Computed values

crystal & symmetry & theory & remark & result \\
\hline
trigonal TiZnB & P$\bar{3}$m1 & MACE-MPA-0 (machine-learned potential) & without LO-TO splitting & ω$_{max}$(Γ) 796 cm^-1 \\
orthorhombic NaCuMnSe$_2$S & Cmcm & DFT-r2SCAN & - & plasma frequency 2.40 eV; root mean square (RMS) electron velocity on the Fermi surface 3.72 ×10⁵ m/s; ρλ 33.3 ×10⁻¹⁶ Ω m²; minimum plasma frequency 1.62 eV; max. plasma freq. 2.95 eV; ρλ product along the best axis 22.6 ×10⁻¹⁶ Ω m² \\
orthorhombic Zn$_2$SnTe$_4$ & Pmn2$_1$ & r²SCAN+rVV10 & - & total magnetic moment per atom 0.00 μ_B/atom \\
YRu3AlBi & P-6m2 & DFT-PBEsol & - & total magnetic moment per atom 0.07 μ_B/atom \\
cubic CuGaCr$_4$Se$_8$ & F$\bar{4}$3m & PBEsol+DMFT at 600 K with a fixed double counting & - & magnetic-ion share of the DMFT DOS at the gap edge where that share is smaller (0 if gapless or if a wide band sets the gap) 30 % \\
TlZnInI4 & P21/m & r²SCAN+rVV10 & - & number of electrons in occupied 6s states per Tl atom 2.0; VBM-referenced center of mass of the occupied Tl 6s partial DOS -4.27 eV; number of electrons in occupied 6p states per Tl atom 1.0; number of electrons in occupied 3d states per Zn atom 10; VBM-referenced center of mass of the occupied Zn 3d partial DOS -6.56 eV; number of electrons in occupied 5s states per In atom 2.0 \\
triclinic Nd$_4$V$_5$Si$_4$O$_{22}$ & P$\bar{1}$ & DFT-HSE06 & 4f levels left out & calculated minimum direct energy gap 1.28 eV \\
tetragonal TiFeIr$_4$Zn$_2$ & P4/mmm & DFT-r2SCAN & - & bulk modulus B$_0$ 249 GPa \\